Computed values

With r2SCAN meta-GGA, we obtain for Co5IrPt6 (Immm) a Co-projected spin moment magnitude from a calculation with spin-orbit coupling of 2.21 μB, an Ir-projected spin moment magnitude from a calculation with spin-orbit coupling of 0.67 μB, a Pt-projected spin moment magnitude from a calculation with spin-orbit coupling of 0.36 μB and a total ms (with SOC) of 13.20 μB per formula unit.

Calculations on Sn₂NpLi₃S₆ (#12) with HSE06 hybrid DFT yield a theoretical Eg of 0.00 eV.